First-principles data

crystal	space group	functional	result
Ge3Si	Pmm2	r2SCAN meta-GGA	conventional cell volume (8 atoms) 176.3 Å³
tetragonal AuRuZrMg	P4mm	DFT-LDA	unit-cell volume (Z = 1) 66.93 Å³; volume per atom 16.73 Å³
trigonal ordered InP0.5As0.5	P3m1	DFT (PBEsol)	cell volume V (8 atoms) 213.4 Å³; volume per atom 26.67 Å³
tetragonal Mn3Sr2As2O2	I-4m2	DFT (PBEsol)	unit cell volume (Z = 2) 292.5 Å³; volume per atom 16.25 Å³
VSnH	P-6m2	DFT (PBEsol)	volume of the conventional unit cell 37.02 Å³; number of atoms in the cell 3
trigonal ZrSn4Se10	P-3m1	optB88-vdW	unit cell volume (Z = 1) 407.4 Å³
orthorhombic Zn3O2S	Cmc2_1	r2SCAN+rVV10	unit cell volume (Z = 4) 331.7 Å³
monoclinic B6As5Sb	Cm	GFN1-xTB (tight binding)	volume of the unit cell 325.9 Å³; number of atoms in the cell 24
rock-salt PbTe	Fm-3m	DFT (PBEsol)	volume of the conventional unit cell 267.6 Å³; number of formula units Z 4
orthorhombic PtBaO3	Cmcm	optB88-vdW	unit-cell volume 282.4 Å³; number of formula units Z 4; volume per atom 14.12 Å³
trigonal SnZnBeAs2Po	P3m1	r2SCAN+rVV10	unit-cell volume (6 atoms) 149.7 Å³; volume per atom 24.95 Å³
rhombohedral Zn4SnS3Se2	R3m	DFT (PBE)	unit cell volume (hexagonal axes) 731.1 Å³; number of formula units Z 3